First-principles data

Task: estimate the DFT-r2SCAN result for ZrVCo4 (F-43m).
Answer: energy above the convex hull 89 meV/atom, atomisation energy per atom 4.98 eV/atom, density of states at the Fermi level 0.87 per eV per atom, unrenormalized Sommerfeld coefficient γ_0 12.30 mJ/(mol K²) and ρ_calc 8.03 g/cm³

Q: What does DFT-r2SCAN give for VCo₄Pt (P6/mmm)?
A: The energy above the convex hull is 132 meV/atom, the atomisation energy per atom is 4.97 eV/atom, the density of states at the Fermi level is 0.78 per eV per atom, the unrenormalized Sommerfeld coefficient γ_0 is 11.04 mJ/(mol K²), the ρ_calc is 11.05 g/cm³ and the formation energy with SOC is -0.092 eV/atom.

Task: estimate the DFT-r2SCAN result for Pt2FeGa (I4/mmm).
Answer: energy above the convex hull 56 meV/atom, atomisation energy per atom 5.18 eV/atom, density of states at the Fermi level 0.32 per eV per atom, unrenormalized Sommerfeld coefficient γ_0 3.04 mJ/(mol K²), ρ_calc 15.03 g/cm³ and formation energy with SOC -0.442 eV/atom

Task: estimate the DFT-r2SCAN result for TiCuP (Pnma).
Answer: energy above the convex hull 82 meV/atom, atomisation energy per atom 4.78 eV/atom, density of states at the Fermi level 0.22 per eV per atom, unrenormalized Sommerfeld coefficient γ_0 1.59 mJ/(mol K²) and ρ_calc 6.04 g/cm³

Q: What does DFT-r2SCAN give for Ca₂Pd₂Pt (Immm)?
A: The energy above the convex hull is 31 meV/atom, the atomisation energy per atom is 4.40 eV/atom, the density of states at the Fermi level is 0.27 per eV per atom, the unrenormalized Sommerfeld coefficient γ_0 is 3.20 mJ/(mol K²), the ρ_calc is 7.79 g/cm³ and the formation energy with SOC is -0.769 eV/atom.

Task: estimate the DFT-r2SCAN result for NiPdPt₂ (R3̄m).
Answer: energy above the convex hull 0.0 meV/atom, atomisation energy per atom 5.15 eV/atom, density of states at the Fermi level 0.58 per eV per atom, unrenormalized Sommerfeld coefficient γ_0 5.48 mJ/(mol K²), ρ_calc 16.13 g/cm³ and formation energy with SOC -0.115 eV/atom

Task: estimate the DFT-r2SCAN result for Zr5FeRu4 (P4/mmm).
Answer: energy above the convex hull 22 meV/atom, atomisation energy per atom 6.41 eV/atom, density of states at the Fermi level 0.28 per eV per atom, unrenormalized Sommerfeld coefficient γ_0 6.7 mJ/(mol K²) and ρ_calc 8.89 g/cm³

Q: What does DFT-r2SCAN give for Sc₄MgRh (F4̄3m)?
A: The energy above the convex hull is 19 meV/atom, the atomisation energy per atom is 4.25 eV/atom, the density of states at the Fermi level is 1.03 per eV per atom, the unrenormalized Sommerfeld coefficient γ_0 is 14.58 mJ/(mol K²) and the ρ_calc is 3.83 g/cm³.